Simulation summary

LaFeCoB2 in I-4m2 | MACE-MPA-0 (machine-learned potential) | cell volume V (10 atoms): 132.1 Å³
CaWS4 in I41/a | r2SCAN meta-GGA | cell volume V: 585.9 Å³ | number of atoms in the cell: 24
LiRa2Fe2N3 in C2/c | r2SCAN meta-GGA | cell volume V: 584.0 Å³ | number of atoms in the cell: 32
Pt2Ni2AgRu3 in I4mm | HISS | cell volume V: 213.0 Å³ | number of atoms in the cell: 16
AuBi2 in I4/mmm | r²SCAN+rVV10 | cell volume V: 155.4 Å³ | number of atoms in the cell: 6
Ti2BiSb in Pbcm | r2SCAN meta-GGA | cell volume V: 367.5 Å³ | number of atoms in the cell: 16
Ir2CuAl in Fm-3m | revTPSS | cell volume V (Z = 4): 208.9 Å³
LaSi2 in P6/mmm | r2SCAN meta-GGA | cell volume V: 65.10 Å³ | number of atoms in the cell: 3 | volume per atom: 21.70 Å³